First-principles data

## K1 Na2 O3 P1 S1 [Cm]
hybrid DFT (HSE06) results
computed band gap: 5.41 eV

## Ca1 Mg1 O7 Si2 Sr1 [P21]
DFT (r2SCAN) results
C46: 1.9 GPa